Simulation summary

When electron transport in Rb3Au7 in Cmmm, no. 65 is calculated with HSE06+SOC, the absolute Seebeck coefficient S(T = 600 K) at doping level N = 1e+18 cm⁻³ is -2 uV/K, the absolute Seebeck coefficient S(T = 600 K) at doping level N = 1e+19 cm⁻³ is -2 uV/K, the absolute Seebeck coefficient S(T = 600 K) at doping level N = 1e+20 cm⁻³ is -2 uV/K and the absolute Seebeck coefficient S(T = 600 K) at doping level N = 1e+21 cm⁻³ is 1 uV/K.
When electron transport in Ag3SbO4 in P4122, no. 91 is calculated with HSE06+SOC, the absolute Seebeck coefficient S(T = 600 K) at doping level N = 1e+18 cm⁻³ is -450 uV/K, the absolute Seebeck coefficient S(T = 600 K) at doping level N = 1e+19 cm⁻³ is -257 uV/K and the absolute Seebeck coefficient S(T = 600 K) at doping level N = 1e+20 cm⁻³ is -95 uV/K.
When electron transport in LuAgSi in P-62m, no. 189 is calculated with HSE06+SOC, the absolute Seebeck coefficient S(T = 600 K) at doping level N = 1e+18 cm⁻³ is -18 uV/K, the absolute Seebeck coefficient S(T = 600 K) at doping level N = 1e+19 cm⁻³ is -18 uV/K, the absolute Seebeck coefficient S(T = 600 K) at doping level N = 1e+20 cm⁻³ is -21 uV/K and the absolute Seebeck coefficient S(T = 600 K) at doping level N = 1e+21 cm⁻³ is -23 uV/K.
When electron transport in K2ZrGe2O7 in C2/c, no. 15 is calculated with r2SCAN+SOC, the absolute Seebeck coefficient S(T = 600 K) at doping level N = 1e+18 cm⁻³ is -502 uV/K, the absolute Seebeck coefficient S(T = 600 K) at doping level N = 1e+19 cm⁻³ is -307 uV/K, the absolute Seebeck coefficient S(T = 600 K) at doping level N = 1e+20 cm⁻³ is -136 uV/K and the absolute Seebeck coefficient S(T = 600 K) at doping level N = 1e+21 cm⁻³ is -65 uV/K.
When electron transport in Cu2Nb8O21 in C2/m, no. 12 is calculated with r2SCAN+SOC (remark: The undoped crystal's own electrons and holes change the coefficient by 10 μV/K or more up to 10¹⁹ per cm³ at 900 K, and the second set's often at heavier doping and lower temperature too. Those values hang on the gap, and on giving electrons and holes the same relaxation time. r2SCAN usually makes a gap too narrow. HSE06 gives these bands a gap of 2.09 eV), the absolute Seebeck coefficient S(T = 600 K) at doping level N = 1e+18 cm⁻³ is -715 uV/K, the absolute Seebeck coefficient S(T = 600 K) at doping level N = 1e+19 cm⁻³ is -519 uV/K, the absolute Seebeck coefficient S(T = 600 K) at doping level N = 1e+20 cm⁻³ is -321 uV/K and the absolute Seebeck coefficient S(T = 600 K) at doping level N = 1e+21 cm⁻³ is -125 uV/K.
We ran r2SCAN+SOC on holes in LiNbO3-type MgSnO3 and found that its absolute Seebeck coefficient S(T = 600 K) at doping level N = 1e+18 cm⁻³ is 850 uV/K, its absolute Seebeck coefficient S(T = 600 K) at doping level N = 1e+19 cm⁻³ is 652 uV/K, its absolute Seebeck coefficient S(T = 600 K) at doping level N = 1e+20 cm⁻³ is 454 uV/K and its absolute Seebeck coefficient S(T = 600 K) at doping level N = 1e+21 cm⁻³ is 259 uV/K.
We ran r2SCAN+SOC on holes in GaAl2N3 in Cm, no. 8 and found that its absolute Seebeck coefficient S(T = 600 K) at doping level N = 1e+18 cm⁻³ is 755 uV/K, its absolute Seebeck coefficient S(T = 600 K) at doping level N = 1e+19 cm⁻³ is 557 uV/K, its absolute Seebeck coefficient S(T = 600 K) at doping level N = 1e+20 cm⁻³ is 361 uV/K and its absolute Seebeck coefficient S(T = 600 K) at doping level N = 1e+21 cm⁻³ is 176 uV/K.
When electron transport in Ca5(PO4)3F in P63/m, no. 176 is calculated with HSE06+SOC, the absolute Seebeck coefficient S(T = 600 K) at doping level N = 1e+18 cm⁻³ is -496 uV/K, the absolute Seebeck coefficient S(T = 600 K) at doping level N = 1e+19 cm⁻³ is -301 uV/K and the absolute Seebeck coefficient S(T = 600 K) at doping level N = 1e+20 cm⁻³ is -126 uV/K.
When holes in Ag2HgGeTe3S in Cm, no. 8 is calculated with r2SCAN+SOC (remark: The undoped crystal's own electrons and holes change the coefficient by 10 μV/K or more up to 10¹⁹ per cm³ at 600 K and up to 10²⁰ at 900 K, and the second set's often at heavier doping and lower temperature too. Those values, of which some even have their sign reversed, hang on the gap, and on giving electrons and holes the same relaxation time. r2SCAN usually makes a gap too narrow. HSE06 gives these bands a gap of 0.62 eV), the absolute Seebeck coefficient S(T = 600 K) at doping level N = 1e+18 cm⁻³ is -15 uV/K, the absolute Seebeck coefficient S(T = 600 K) at doping level N = 1e+19 cm⁻³ is 316 uV/K, the absolute Seebeck coefficient S(T = 600 K) at doping level N = 1e+20 cm⁻³ is 201 uV/K and the absolute Seebeck coefficient S(T = 600 K) at doping level N = 1e+21 cm⁻³ is 92 uV/K.
We ran HSE06+SOC on holes in InS in Pnnm and found that its absolute Seebeck coefficient S(T = 600 K) at doping level N = 1e+18 cm⁻³ is 587 uV/K, its absolute Seebeck coefficient S(T = 600 K) at doping level N = 1e+19 cm⁻³ is 390 uV/K, its absolute Seebeck coefficient S(T = 600 K) at doping level N = 1e+20 cm⁻³ is 203 uV/K and its absolute Seebeck coefficient S(T = 600 K) at doping level N = 1e+21 cm⁻³ is 76 uV/K.
When electron transport in HfZr2Pd4Sb4 in I-42m, no. 121 is calculated with r2SCAN+SOC (remark: The undoped crystal's own electrons and holes change the coefficient by 10 μV/K or more up to 10¹⁸ per cm³ at 600 K and up to 10¹⁹ at 900 K, and the second set's often at heavier doping and lower temperature too. Those values hang on the gap, and on giving electrons and holes the same relaxation time. HSE06 gives these bands a gap of 0.77 eV), the absolute Seebeck coefficient S(T = 600 K) at doping level N = 1e+18 cm⁻³ is -570 uV/K, the absolute Seebeck coefficient S(T = 600 K) at doping level N = 1e+19 cm⁻³ is -399 uV/K, the absolute Seebeck coefficient S(T = 600 K) at doping level N = 1e+20 cm⁻³ is -238 uV/K and the absolute Seebeck coefficient S(T = 600 K) at doping level N = 1e+21 cm⁻³ is -103 uV/K.
We ran HSE06+SOC on holes in GaAlSb2 in I-42d, no. 122 and found that its absolute Seebeck coefficient S(T = 600 K) at doping level N = 1e+18 cm⁻³ is 507 uV/K, its absolute Seebeck coefficient S(T = 600 K) at doping level N = 1e+19 cm⁻³ is 312 uV/K, its absolute Seebeck coefficient S(T = 600 K) at doping level N = 1e+20 cm⁻³ is 141 uV/K and its absolute Seebeck coefficient S(T = 600 K) at doping level N = 1e+21 cm⁻³ is 52 uV/K.
We ran HSE06+SOC on holes in Hg2CdO2(SO4) in P-1, no. 2 and found that its absolute Seebeck coefficient S(T = 600 K) at doping level N = 1e+18 cm⁻³ is 676 uV/K, its absolute Seebeck coefficient S(T = 600 K) at doping level N = 1e+19 cm⁻³ is 478 uV/K, its absolute Seebeck coefficient S(T = 600 K) at doping level N = 1e+20 cm⁻³ is 282 uV/K and its absolute Seebeck coefficient S(T = 600 K) at doping level N = 1e+21 cm⁻³ is 98 uV/K.
We ran HSE06+SOC on electrons in CdZn4Te5 in P3m1 and found that its absolute Seebeck coefficient S(T = 600 K) at doping level N = 1e+18 cm⁻³ is -321 uV/K, its absolute Seebeck coefficient S(T = 600 K) at doping level N = 1e+19 cm⁻³ is -149 uV/K and its absolute Seebeck coefficient S(T = 600 K) at doping level N = 1e+20 cm⁻³ is -76 uV/K.
We ran HSE06+SOC on holes in CdGaSbSe in R3m, no. 160 and found that its absolute Seebeck coefficient S(T = 600 K) at doping level N = 1e+18 cm⁻³ is 431 uV/K, its absolute Seebeck coefficient S(T = 600 K) at doping level N = 1e+19 cm⁻³ is 244 uV/K and its absolute Seebeck coefficient S(T = 600 K) at doping level N = 1e+20 cm⁻³ is 112 uV/K.
We ran HSE06+SOC on holes in Bi4GeSe7 in P-3m1, no. 164 and found that its absolute Seebeck coefficient S(T = 600 K) at doping level N = 1e+19 cm⁻³ is 302 uV/K, its absolute Seebeck coefficient S(T = 600 K) at doping level N = 1e+20 cm⁻³ is 198 uV/K and its absolute Seebeck coefficient S(T = 600 K) at doping level N = 1e+21 cm⁻³ is 80 uV/K.
When holes in Cu2InGaTe2Se2 in C2, no. 5 is calculated with r2SCAN+SOC (remark: The undoped crystal's own electrons and holes change the coefficient by 10 μV/K or more up to 10¹⁹ per cm³ at 600 K and up to 10¹⁹ at 900 K, and the second set's often at heavier doping and lower temperature too. Those values, of which some even have their sign reversed, hang on the gap, and on giving electrons and holes the same relaxation time. r2SCAN usually makes a gap too narrow. HSE06 gives these bands a gap of 0.84 eV), the absolute Seebeck coefficient S(T = 600 K) at doping level N = 1e+18 cm⁻³ is 7 uV/K, the absolute Seebeck coefficient S(T = 600 K) at doping level N = 1e+19 cm⁻³ is 359 uV/K, the absolute Seebeck coefficient S(T = 600 K) at doping level N = 1e+20 cm⁻³ is 207 uV/K and the absolute Seebeck coefficient S(T = 600 K) at doping level N = 1e+21 cm⁻³ is 95 uV/K.
We ran r2SCAN+SOC on electrons in AgGe2As3 in Cc (remark: The undoped crystal's own electrons and holes change the coefficient by 10 μV/K or more up to 10²⁰ per cm³ at 300 K, up to 10²⁰ at 600 K and up to 10²⁰ at 900 K, and the second set's often at heavier doping and lower temperature too. Those values, of which some even have their sign reversed, hang on the overlap, and on giving electrons and holes the same relaxation time. r2SCAN can close a real gap. HSE06 gives these bands no gap) and found that its absolute Seebeck coefficient S(T = 600 K) at doping level N = 1e+18 cm⁻³ is 8 uV/K, its absolute Seebeck coefficient S(T = 600 K) at doping level N = 1e+19 cm⁻³ is 6 uV/K, its absolute Seebeck coefficient S(T = 600 K) at doping level N = 1e+20 cm⁻³ is -18 uV/K and its absolute Seebeck coefficient S(T = 600 K) at doping level N = 1e+21 cm⁻³ is -50 uV/K.
When holes in HoMgIn in P-62m, no. 189 is calculated with HSE, the absolute Seebeck coefficient S(T = 600 K) at doping level N = 1e+18 cm⁻³ is -22 uV/K, the absolute Seebeck coefficient S(T = 600 K) at doping level N = 1e+19 cm⁻³ is -22 uV/K, the absolute Seebeck coefficient S(T = 600 K) at doping level N = 1e+20 cm⁻³ is -21 uV/K and the absolute Seebeck coefficient S(T = 600 K) at doping level N = 1e+21 cm⁻³ is 21 uV/K.
We ran HSE06+SOC on holes in ZnC2O4N4H6 in Pc, no. 7 and found that its absolute Seebeck coefficient S(T = 600 K) at doping level N = 1e+18 cm⁻³ is 764 uV/K, its absolute Seebeck coefficient S(T = 600 K) at doping level N = 1e+19 cm⁻³ is 566 uV/K, its absolute Seebeck coefficient S(T = 600 K) at doping level N = 1e+20 cm⁻³ is 370 uV/K and its absolute Seebeck coefficient S(T = 600 K) at doping level N = 1e+21 cm⁻³ is 182 uV/K.
When electron transport in PbFCl-type CaHCl in P4/nmm, no. 129 is calculated with HSE06+SOC, the absolute Seebeck coefficient S(T = 600 K) at doping level N = 1e+18 cm⁻³ is -527 uV/K, the absolute Seebeck coefficient S(T = 600 K) at doping level N = 1e+19 cm⁻³ is -331 uV/K, the absolute Seebeck coefficient S(T = 600 K) at doping level N = 1e+20 cm⁻³ is -150 uV/K and the absolute Seebeck coefficient S(T = 600 K) at doping level N = 1e+21 cm⁻³ is -55 uV/K.
We ran HSE06+SOC on electron transport in Mg2ZnWN4 in I-42m, no. 121 and found that its absolute Seebeck coefficient S(T = 600 K) at doping level N = 1e+18 cm⁻³ is -555 uV/K, its absolute Seebeck coefficient S(T = 600 K) at doping level N = 1e+19 cm⁻³ is -358 uV/K, its absolute Seebeck coefficient S(T = 600 K) at doping level N = 1e+20 cm⁻³ is -170 uV/K and its absolute Seebeck coefficient S(T = 600 K) at doping level N = 1e+21 cm⁻³ is -46 uV/K.
When holes in NbO2 in C2/m, no. 12 is calculated with r2SCAN+SOC (remark: The undoped crystal's own electrons and holes change the coefficient by 10 μV/K or more up to 10²¹ per cm³ at 300 K, up to 10²¹ at 600 K and up to 10²¹ at 900 K, and the second set's often at heavier doping and lower temperature too. Those values, of which some even have their sign reversed, hang on the overlap, and on giving electrons and holes the same relaxation time. r2SCAN can close a real gap. HSE06 gives these bands a gap of 0.33 eV), the absolute Seebeck coefficient S(T = 600 K) at doping level N = 1e+18 cm⁻³ is -27 uV/K, the absolute Seebeck coefficient S(T = 600 K) at doping level N = 1e+19 cm⁻³ is -26 uV/K, the absolute Seebeck coefficient S(T = 600 K) at doping level N = 1e+20 cm⁻³ is -15 uV/K and the absolute Seebeck coefficient S(T = 600 K) at doping level N = 1e+21 cm⁻³ is 63 uV/K.
We ran r2SCAN+SOC on electron transport in GaAlO3 in R32, no. 155 and found that its absolute Seebeck coefficient S(T = 600 K) at doping level N = 1e+18 cm⁻³ is -445 uV/K, its absolute Seebeck coefficient S(T = 600 K) at doping level N = 1e+19 cm⁻³ is -252 uV/K and its absolute Seebeck coefficient S(T = 600 K) at doping level N = 1e+20 cm⁻³ is -92 uV/K.